{"formula": "CaVF4", "sg": "I41md, no. 109", "xc": "r2SCAN+U", "size of the V NMR quadrupolar coupling C_Q [MHz]": 0.890, "highest zero-field quadrupole resonance frequency of the V nuclei [MHz]": 0.191}
{"formula": "SrCoCuGe2", "sg": "I-4m2", "case": "on the lattice of SrPdCuGe2", "xc": "r²SCAN", "DOS near E_F (about ±0.2 eV) [states/eV per atom]": 0.382, "spin polarization P close to the Fermi level [%]": -11.33, "largest local magnetic moment (spin contribution) [μ_B]": 1.709}
{"formula": "Ru2RhGa3", "sg": "P4/mmm, no. 123", "xc": "r²SCAN", "⟨ε_2^inter⟩ (800–2500 nm)": 16}
{"formula": "TaO(PO4)", "sg": "Pnma", "xc": "r²SCAN", "bulk modulus divided by modulus of rigidity": 2.49, "longitudinal acoustic velocity [km/s]": 7.24, "transverse acoustic velocity [km/s]": 3.70, "Debye sound velocity v_D [km/s]": 4.15, "Debye temperature (Θ_D) [K]": 505, "minimum lattice thermal conductivity [W/m-K]": 1.4}